AuGeLa in P63mc
functional: r²SCAN
entropy of lattice vibrations at 50 K: 23.1 J/(mol K)
entropy of lattice vibrations at 100 K: 58.2 J/(mol K)
entropy of lattice vibrations at 200 K: 104.1 J/(mol K)
entropy of lattice vibrations at 298 K: 132.9 J/(mol K)
entropy of lattice vibrations at 600 K: 184.5 J/(mol K)
entropy of lattice vibrations at 1000 K: 222.6 J/(mol K)

ZrCo4Au in F-43m
functional: r²SCAN
energy above hull (E_hull): 46 meV/atom
cohesive energy per atom: 4.86 eV atom⁻¹
electronic DOS g(E_F): 1.01 per eV per atom
bare electronic specific heat coefficient γ: 14.34 mJ/(mol K²)
crystal density: 10.79 g cm⁻³
ΔE_f with SOC: -0.202 eV atom⁻¹

Ni2PdZn in P4/mmm, fixed PdNi2Al cell
functional: PBEsol+DMFT
Sommerfeld coefficient γ: 41.48 mJ/(mol K²)

a-Fe-B-Co (12 at.% B and 5 at.% Co, balance Fe)
functional: r²SCAN
remark: a learned potential made the glass
vibrational entropy at 300 K: 3.18 k_B per atom
zero-point energy (ZPE): 44.6 meV/atom

pyrite-type platinum diphosphide (PtP2) in Pa-3
functional: r²SCAN
heat capacity C_v at 50 K: 8.4 J/(mol K)
heat capacity C_v at 100 K: 25.2 J/(mol K)
heat capacity C_v at 200 K: 50.4 J/(mol K)
heat capacity C_v at 298 K: 61.5 J/(mol K)
heat capacity C_v at 600 K: 71.1 J/(mol K)
heat capacity C_v at 1000 K: 73.5 J/(mol K)

Al3MnSi2Zr3 in P-62m
functional: PBEsol+DMFT
Sommerfeld coefficient γ: 10.809 mJ/(mol K²)

chalcopyrite magnesium silicon phosphide (MgSiP2)
functional: r²SCAN
lowest Γ-point phonon frequency excluding acoustic modes (imaginary reported as negative): 133.2 1/cm
average linear thermal expansion coefficient at 300 K: 3.170 10⁻⁶/K
mean Gruneisen parameter ⟨γ⟩ (300 K): 0.455
constant-pressure heat capacity (Cp) at 300 K: 82.80 J/(mol K)
entropy at 298.15 K: 86.80 J/(mol K)

NiAs-type CuSn in P63/mmc
functional: r²SCAN
energy above hull (E_hull): 11 meV/atom
cohesive energy per atom: 3.57 eV atom⁻¹
electronic DOS g(E_F): 0.31 per eV per atom
bare electronic specific heat coefficient γ: 1.46 mJ/(mol K²)
crystal density: 8.14 g cm⁻³
ΔE_f with SOC: 0.014 eV atom⁻¹

Hf2LiP6Ta3 in P63/mcm
functional: r²SCAN, harmonic
first phonon bandgap edge ratio f_upper/f_lower from r2SCAN (1 when no gap exists): 1.55
zero-point vibrational energy (ZPVE) from the r2SCAN meta-GGA: 44.1 meV/atom
DFT (r2SCAN) vibrational entropy at T = 298 K: 337 J/(mol K)

Cu5Pt2 in C2/c
functional: r²SCAN
energy above hull (E_hull): 45 meV/atom
cohesive energy per atom: 4.52 eV atom⁻¹
electronic DOS g(E_F): 0.32 per eV per atom
bare electronic specific heat coefficient γ: 5.25 mJ/(mol K²)
crystal density: 13.22 g cm⁻³
ΔE_f with SOC: -0.108 eV atom⁻¹

Sc5GeTe4 in I4/m
functional: r²SCAN
heat capacity C_v at 50 K: 88 J/(mol K)
heat capacity C_v at 100 K: 174 J/(mol K)
heat capacity C_v at 200 K: 226 J/(mol K)
heat capacity C_v at 298 K: 238 J/(mol K)
heat capacity C_v at 600 K: 247 J/(mol K)
heat capacity C_v at 1000 K: 248 J/(mol K)

AgSe3 in I4/mmm
functional: r²SCAN
energy above hull (E_hull): 118 meV/atom
cohesive energy per atom: 2.56 eV atom⁻¹
electronic DOS g(E_F): 0.23 per eV per atom
bare electronic specific heat coefficient γ: 2.12 mJ/(mol K²)
crystal density: 6.64 g cm⁻³

Ge2Ta2VZr in I4mm
functional: PBEsol+DMFT
Sommerfeld coefficient γ: 12.684 mJ/(mol K²)

CaSc6Se8 in Fm-3m
functional: r²SCAN
energy above hull (E_hull): 56 meV/atom
cohesive energy per atom: 5.02 eV atom⁻¹
electronic DOS g(E_F): 0.38 per eV per atom
bare electronic specific heat coefficient γ: 13.7 mJ/(mol K²)
crystal density: 4.77 g cm⁻³

La2O6ScV in P21/c
functional: r²SCAN+U
entropy of lattice vibrations at 50 K: 14 J/(mol K)
entropy of lattice vibrations at 100 K: 52 J/(mol K)
entropy of lattice vibrations at 200 K: 137 J/(mol K)
entropy of lattice vibrations at 298 K: 211 J/(mol K)
entropy of lattice vibrations at 600 K: 365 J/(mol K)
entropy of lattice vibrations at 1000 K: 488 J/(mol K)

AgNi4S8 in F-43m, (001) surface, 4.8 Å thick film
functional: PBEsol+DMFT
Sommerfeld coefficient γ: 19.07 mJ/(mol K²)